Simulation summary

HSE12s run on tetragonal TaIr intermetallic (P4/mmm, #123) finished: cell volume = 31.30 Å³, number of atoms in the cell = 2, volume per atom = 15.65 Å³
DFT (r2SCAN) run on orthorhombic SnSi2 (tin silicide) (Imma, #74) finished: cell volume (Z = 4) = 294.2 Å³